Computed values

Crystal & Space group & Functional & Result \\
\hline
monoclinic Pu2AgRb3Se6 & C2/m, #12 & r2SCAN+rVV10 & occupied Pu 5f band center relative to the valence band maximum -1.37 eV; Se 4p orbital occupancy per atom 4.7; occupied Se 4p band center relative to the valence band maximum -1.76 eV \\
trigonal PbZnMgAs2 & P3m1, #156 & r2SCAN & occupied As 4s band center relative to the valence band maximum -11.16 eV; As 4p orbital occupancy per atom 4.5; occupied As 4p band center relative to the valence band maximum -2.96 eV \\
monoclinic PuRb2Se3 & C2/m, #12 & r2SCAN+rVV10 & occupied Se 4p band center relative to the valence band maximum -1.36 eV \\
K3Sn2Br7 & I4/mmm & r2SCAN+rVV10 & occupied Br 4p band center relative to the valence band maximum -3.62 eV \\
rhombohedral SrTl3Cs3Br8 & R-3m, #166 & r2SCAN+rVV10 & occupied Br 4p band center relative to the valence band maximum -1.29 eV \\
rhombohedral In4CdMgS8 & R3m, #160 & r2SCAN & occupied S 3p band center relative to the valence band maximum -1.88 eV \\
rhombohedral UIn3Y3Se8 & R-3m, #166 & r2SCAN+rVV10 & occupied U 5f band center relative to the valence band maximum -1.06 eV; Se 4p orbital occupancy per atom 4.6; occupied Se 4p band center relative to the valence band maximum -3.01 eV \\
rhombohedral Ag6SbAsS6 & R3, #146 & r2SCAN & occupied As 4s band center relative to the valence band maximum -11.10 eV; As 4p orbital occupancy per atom 2.8; S 3p orbital occupancy per atom 4.7; occupied S 3p band center relative to the valence band maximum -3.60 eV \\
monoclinic TiNp2Li3S6 & C2/m, #12 & r2SCAN & occupied S 3p band center relative to the valence band maximum -3.47 eV \\
tetragonal BeNa2GeTe4 & I-4, #82 & r2SCAN+rVV10 & occupied Te 5p band center relative to the valence band maximum -2.00 eV \\
monoclinic SnCaRb2Br6 & P2_1/c, #14 & r2SCAN+rVV10 & occupied Br 4p band center relative to the valence band maximum -1.92 eV \\
Tl2CoMnCl6 & P-1 & r2SCAN+U & occupied Mn 3d band center relative to the valence band maximum -2.53 eV; Cl 3p orbital occupancy per atom 5.6; occupied Cl 3p band center relative to the valence band maximum -1.81 eV \\